Within r2SCAN+rVV10, Sr4Nb5O15 (C2/m) is found to have a least plasma energy over polarisations of 3.70 eV, a ratio of the second-greatest to the greatest of the three principal plasma energies of 0.99, a share of sunlight that a flat surface absorbs of 46 %, a transmittance of daylight through a film 10 nm thick of 98 %, a plasmonic quality −ε1/ε2 at 633 nm of 0.00 and a reflectance at 633 nm of 22 %.
La4Ti2W7O27 (Cmmm, orthorhombic) (wavelength: 633, thickness: 10) was studied in DFT (r2SCAN), where its least plasma energy over polarisations equals 0.86 eV, its ratio of the second-greatest to the greatest of the three principal plasma energies equals 0.71, its width of the clear window above the lowest plasmon equals 1.81 eV, its reflectance at 633 nm equals 44 %, its plasmonic quality −ε1/ε2 at 633 nm equals 0.84 and its lightness L* equals 49.
Within DFT (PBEsol), Zr2CN (Fd-3m) (wavelength: 633, thickness: 10) is found to have a least plasma energy over polarisations of 6.14 eV, a ratio of the second-greatest to the greatest of the three principal plasma energies of 1, a reflectance at 633 nm of 26 %, a plasmonic quality −ε1/ε2 at 633 nm of 0.01, a lightness L* of 53 and a redness a* of 11.
MnNb3S6 (P6322) was studied in DFT (r2SCAN), where its least plasma energy over polarisations equals 1.10 eV, its ratio of the second-greatest to the greatest of the three principal plasma energies equals 1, its share of sunlight that a flat surface absorbs equals 66 %, its transmittance of daylight through a film 10 nm thick equals 36 %, its plasmonic quality −ε1/ε2 at 633 nm equals 0.00 and its reflectance at 633 nm equals 38 %.